DFT results

[LDA] KNbO3 (space group P4mm), +5.4% shear strain between [110] and [001] (remark: doubtful: the cells may differ in a second way, such as a distortion that only some of them made, so their differences needn't come from the stated change): electron effective mass m* = 0.42 m0